Within r²SCAN+rVV10, BaCoZnP [P4/nmm] is found to have a Vzz(P) of -0.07 ×10²¹ V/m² and an EFG asymmetry parameter η at the P site of 0.00.

Within r²SCAN with HSE06's shift, amorphous indium-arsenic-selenium (5 at.% In, 25 at.% As and 70 at.% Se) (remark: a learned potential made the glass) is found to have a real part of the refractive index at 1550 nm of 2.850.

Cu3P11 [Cm] was studied in r2SCAN, where its DOS effective mass md* of the conduction band equals 2.1 m_e, its effective density of states at the conduction band edge at 300 K equals 7.8e+19 cm⁻³, its ΔE to next CB equals 0.24 eV, its effective hole mass equals 0.49 m_e, its mh* (DOS) equals 0.75 m_e and its VB effective density of states at 300 K equals 1.6e+19 cm⁻³.

Within r²SCAN+U, CaNiSc4O8 [R3m] is found to have a Pugh ratio (K/G) of 3.09, a longitudinal wave velocity of 7.55 km/s, a shear wave velocity of 3.59 km/s, an average sound velocity of 4.04 km/s, a TD of 518 K and a minimum phonon thermal conductivity of 1.5 W m⁻¹ K⁻¹.

Within r2SCAN, Co2Al2Ge [P-3m1] is found to have an absorption cross section per unit volume of a small sphere in water from 400 to 700 nm of 16 μm²/μm³ and an absorption cross section per unit volume of a small sphere in water from 700 to 1350 nm of 8.6 μm²/μm³.

The 193Ir Mössbauer spectrum of ScRuIr2B [P4/mmm] was studied in r2SCAN, where its Ir isomer shift δ (vs. Ir metal) equals 0.07 mm/s.

Pb3(BO3)2 [C2/m] was studied in r²SCAN+rVV10 shifted to the HSE06 gap, where its long-wavelength index of refraction equals 2.11, its clamped-ion dielectric permittivity ε(∞) equals 4.43, its index of refraction n for 589 nm light equals 2.18, its long-wavelength Δn equals 0.148, its refractive-index anisotropy at 589 nm equals 0.173 and its Abbe number equals 21.

Cu12Au3Ga [P4/mmm] was studied in r2SCAN, where its ε2^inter(3 eV) equals 7.5 and its ε2^inter(5 eV) equals 5.5.